{"formula": "Pr₃Si₂S₈Br", "sg": "C2/c", "xc": "r²SCAN", "ΔE_f [eV atom⁻¹]": -1.7}
{"formula": "tetragonal Nb₅Ge₃", "case": "+1% (100) biaxial strain", "xc": "HSE06", "electronic density of states near the Fermi level (within about 0.4 eV) [states/eV per atom]": 0.353, "E_strain [meV/atom]": 4.220, "mean in-plane stress σ_∥ (positive = tensile) [GPa]": 4.014}
{"formula": "Nb7Mn", "sg": "I4/mmm", "xc": "r²SCAN", "calculated electronic band gap [eV]": 0.0}
{"formula": "Sb₅Se₈(331)", "sg": "F4̄3m", "xc": "r2SCAN+rVV10", "remark": "perhaps lowered by a distortion", "surface energy γ [J/m^2]": 0.2}
{"formula": "hexagonal La2O3", "sg": "P-3m1", "case": "Hf on La's site next to Y on La's site", "xc": "HSE06", "net spin magnetic moment m_s at defect charge +1 [Bohr magnetons]": 0}
{"formula": "orthorhombic Bi₂O₂S(110) grown on rhombohedral Ba₃Nb₂O₈(011̄2)", "xc": "r2SCAN+rVV10 with HSE06 band edges", "valence band lineup (Bi₂O₂S measured from Ba₃Nb₂O₈) [eV]": 2.22}
{"formula": "Ti₂NbCo", "case": "thin film exposing the (110) face, about 8 Å thick, orientation given in the ordered crystal's axes, with iridium in place of the outermost cobalt", "xc": "BEEF-vdW", "electronic density of states near the Fermi level (within about 0.2 eV) [states/eV per atom]": 1.119}
{"formula": "SrCoIrSi2", "sg": "I-4m2", "xc": "r²SCAN", "volume [Å³/atom]": 17}